SevenNet-0 (machine-learned potential) gives Sc2AsSe in R-3m a unit cell volume (hexagonal axes) of 249.3 Å³ and a number of formula units Z of 3.

r²SCAN+rVV10 predicts that trifluorosulfonium tetrafluoroborate in P23, cubic has a unit cell volume of 524.5 Å³ and a number of atoms in the cell of 36.

HSE06 gives CsHgBiF6 in P312, trigonal a unit cell volume of 213.7 Å³, a number of atoms in the cell of 9 and a volume per atom of 23.74 Å³.

r2SCAN gives Sr2Pt4CuGe3 in P-4m2, tetragonal a unit cell volume (10 atoms) of 193.5 Å³.

WC predicts that TiIrCuGa in F-43m, cubic has a unit cell volume (16 atoms) of 222.5 Å³.

RPBE predicts that SiGe3O8 in Pmmm, orthorhombic has a unit cell volume of 114.8 Å³ and a number of atoms in the cell of 12.

PBEsol gives NbMoCN in P3m1 a unit cell volume of 41.80 Å³ and a number of formula units Z of 1.

PBEsol gives RbAg2RhF6 in R-3, rhombohedral a unit cell volume (hexagonal axes) of 492.1 Å³ and a number of formula units Z of 3.

r2SCAN gives YIrGa2 in Cmcm a unit cell volume of 292.2 Å³, a number of atoms in the cell of 16 and a volume per atom of 18.26 Å³.

r2SCAN predicts that CaGeN2 in Pca2_1, orthorhombic has a unit cell volume of 216.0 Å³, a number of formula units Z of 4 and a volume per atom of 13.50 Å³.

r2SCAN predicts that VNi2Pd4Pt3 in Pm, monoclinic has a unit cell volume (Z = 1) of 140.9 Å³.

PET-OMat-S+D3(BJ) (machine-learned potential) gives Al2InN3 in Immm a unit cell volume (Z = 2) of 117.6 Å³.

PBEsol gives Pb2DyTaO6 in C2, monoclinic a unit cell volume (60 atoms) of 864.0 Å³ and a volume per atom of 14.40 Å³.

r2SCAN gives Lu10CuAu in I4/mmm, tetragonal a unit cell volume (24 atoms) of 637.2 Å³ and a volume per atom of 26.55 Å³.

PBEsol predicts that MnCu2Ga in P4/mmm, tetragonal (remark: not the ground state) has a unit cell volume of 48.51 Å³ and a number of formula units Z of 1.

r2SCAN predicts that Ru8PdPt in R3m, rhombohedral has a unit cell volume (hexagonal axes) of 414.3 Å³ and a number of atoms in the cell of 30.

SCAN gives HfRh2Zn in Fm-3m, cubic a unit cell volume of 239.2 Å³ and a number of formula units Z of 4.

PBE gives SrPd2Ge2 in I4/mmm a unit cell volume of 204.0 Å³ and a number of formula units Z of 2.

PBEsol gives Mg2Ge2PSb3 in C2 a unit cell volume (16 atoms) of 455.0 Å³.

LDA predicts that rock-salt YS in Fm-3m has a unit cell volume (Z = 4) of 159.4 Å³.

r2SCAN gives thallium iodide in Fm-3m, cubic a unit cell volume of 350.6 Å³ and a number of formula units Z of 4.

PBE+D3(BJ) gives MoReS4 in Pm, monoclinic a unit cell volume (6 atoms) of 101.8 Å³.

r2SCAN gives Mn3CuZn in I4mm, tetragonal a unit cell volume (10 atoms) of 136.9 Å³ and a volume per atom of 13.69 Å³.

PBEsol predicts that perovskite YbVO3 has a unit cell volume (Z = 4) of 211.7 Å³ and a volume per atom of 10.59 Å³.